Benchmark for beta-brass (CuZn) (Pm-3m)

Heat capacity at 300 K
- calculated, PBE: 50.52 J/(K mol CuZn)
- calculated, first-order quasi-harmonic phonons in HSE06 (with r²SCAN's k-mesh correction): 50.2 J/(K mol CuZn)
- calculated, r²SCAN, quasi-harmonic to first order, at constant pressure, with the electrons' part, if any: 49.8 J/(K mol CuZn)
- calculated, PBEsol: 49.6 J/(K mol CuZn)
- measured: 49.2 J/(mol K) (heat capacity, 298 K)

Lattice constant a
- calculated, BEEF-vdW: 2.993 Å
- calculated, r²SCAN+D3: 2.896 Å
- calculated, PBEsol: 2.91 Å
- calculated, HSE06+D3: 2.896 Å
- calculated, r2SCAN: 2.923 Å
- calculated, AM05: 2.908 Å
- calculated, vdW-DF3-opt2: 2.939 Å
- calculated, HSE06: 2.962 Å
- calculated, PBE0: 2.959 Å
- calculated, optB88-vdW: 2.961 Å
- calculated, LDA: 2.87 Å
- calculated, r²SCANh: 2.923 Å
- calculated, PBE: 2.967 Å
- calculated, BLYP: 3.029 Å
- measured: 2.94 Å (β', B2, phase below 450 °C)

Shear modulus
- calculated, BLYP: 19.8 GPa
- calculated, optB86b-vdW: 32.9 GPa
- calculated, LDA: 39.1 GPa
- calculated, WC: 36.32 GPa
- calculated, r²SCAN+D3: 43.8 GPa
- calculated, LAK: 43.6 GPa
- calculated, PBEsol: 38.07 GPa
- calculated, PET-MAD-S 1.6 (machine-learned potential): 35.26 GPa
- calculated, revPBE: 31.1 GPa
- calculated, revPBE+D3: 44.1 GPa
- calculated, PBE: 32.96 GPa
- calculated, RPBE: 30.4 GPa
- calculated, r2SCAN: 40.1 GPa
- calculated, PBE+D3: 38.9 GPa
- measured: 36.9 GPa (298 K, Hill average of single-crystal elastic constants, ultrasonic)

Melting point
- calculated, PBEsol: 843.4 K
- measured: 1148 K
- measured: 1175 K

Density
- calculated, r2SCAN: 8.61 g/cm³
- calculated, PBEsol: 8.69 g/cm³
- calculated, PBE: 8.199 g/cm³
- calculated, r²SCAN+rVV10: 8.72 g/cm³
- measured: 8.32 g/cm³ (zhanghengite, calculated from X-ray cell)